Computed values

Calculations on FeLiF3 (P21/m, monoclinic) with r2SCAN+U yield a mean spins with what they induce (Fe) of 4 μB.
Calculations on Cu2RhNi (C2/m, monoclinic) with DFT (r2SCAN) yield a mean spins with what they induce (Ni) of 0.39 μB and a mean spins with what they induce (Rh) of 0.46 μB.